{"formula": "SnVO4", "sg": "I41md", "xc": "r2SCAN+U", "upper bound on the polarization switching barrier [meV atom⁻¹]": 272}
{"formula": "Cu2SiSe2S", "sg": "Cmc21", "xc": "r2SCAN meta-GGA", "upper bound on the polarization switching barrier [meV atom⁻¹]": 184, "polar well depth ΔE per atom (upper bound) [meV atom⁻¹]": 184, "upper limit of the intrinsic coercive field [MV/cm]": 37.3, "excess energy of the non-polar reference phase over the polar crystal [meV atom⁻¹]": 184}
{"formula": "Hf3ZrO8", "sg": "P1", "xc": "r2SCAN meta-GGA", "upper bound on the polarization switching barrier [meV atom⁻¹]": 60.7, "polar well depth ΔE per atom (upper bound) [meV atom⁻¹]": 26.9, "upper limit of the intrinsic coercive field [MV/cm]": 69.3, "excess energy of the non-polar reference phase over the polar crystal [meV atom⁻¹]": 55.6}